Simulation summary

Task: estimate the rev-vdW-DF2 result for Hf2SnS2Se4 (No. 156) (pressure: 1 GPa).
Answer: volume per atom 23.6 Å^3/atom

Task: estimate the r2SCAN+U result for MnTaV2O8 (No. 65).
Answer: band gap pressure coefficient 12.6 meV/GPa, calculated V(dE_g/dV) -2.96 eV, volume scaling exponent of the magnetic moment 0.52 and modulus of hydrostatic compression 235 GPa

Q: What does r²SCAN give for In3Al2P4Sb (No. 160) (remark: doubtful: the gap is so narrow that the bands may be crossed or inverted)?
A: The calculated VBM–CBM gap is 0.07 eV.

Q: What does HSE give for WRuAg2 (Cmcm)?
A: The calculated VBM–CBM gap is 0.00 eV.

Task: estimate the r2SCAN+rVV10 result for Rb2TeI2Br4 (I4/m).
Answer: electron effective mass in the ab plane 0.69 m_e and electron effective mass me* along the c direction 0.36 m_e

Q: What does r²SCAN give for YCuAu4Ga2 (No. 166)?
A: The 4d orbital population per Y atom (occupied states) is 2.0, the occupied Y 4d band center relative to the Fermi level is -2.70 eV, the 3d orbital population per Cu atom (occupied states) is 9.8, the occupied Cu 3d band center relative to the Fermi level is -2.58 eV, the 5d orbital population per Au atom (occupied states) is 9.6 and the occupied Au 5d band center relative to the Fermi level is -5.08 eV.

Task: estimate the PET-OMAD-S (machine-learned potential) result for GaAl2PAs2 (No. 156) (remark: without LO-TO splitting).
Answer: maximum zone-center phonon frequency (no LO-TO splitting) 417 cm⁻¹

Task: estimate the r²SCAN result for ScRuGa3 (No. 221).
Answer: zz component of the Sc electric-field-gradient tensor in its principal axis system 3.73 ×10²¹ V/m², scandium electric field gradient (EFG) asymmetry parameter 0.00, Sc quadrupolar coupling constant CQ (absolute value) 19.8 MHz, highest nuclear quadrupole resonance frequency of scandium 4.25 MHz, zz component of the Ru electric-field-gradient tensor in its principal axis system 1.70 ×10²¹ V/m² and ruthenium electric field gradient (EFG) asymmetry parameter 0.00